According to DFT-r2SCAN, Cd2Hg8Se3S5Te2 (space group C2, monoclinic) has a cell volume per atom of 28.7 A^3/atom.
According to DFT-r2SCAN, La8Ir4Pt (space group C2/m, monoclinic) has a cell volume per atom of 31.3 A^3/atom.
At the DFT-r2SCAN level, Sr2ZrPbO6 (space group Pmna, orthorhombic) shows a cell volume per atom of 14.3 A^3/atom.
At the DFT-HSE06 level, Ti2Ru3AgAl2 (space group P4/mmm, tetragonal) shows a cell volume per atom of 14.4 A^3/atom.
At the PET-OMat-S (machine-learned potential) level, FeCoNi5 (space group R3m, rhombohedral) shows a cell volume per atom of 10.9 A^3/atom.
At the DFT-r2SCAN level, K2BrCl (space group P4/mmm) (3 + 3 superlattice) shows a cell volume per atom of 33.7 A^3/atom.
At the DFT-r2SCAN level, Nb2CoAl3 (space group R-3m, rhombohedral) shows a cell volume per atom of 14.7 A^3/atom.
At the DFT-r2SCAN level, MnFeN2 (space group I-42d) shows a cell volume per atom of 10.8 A^3/atom.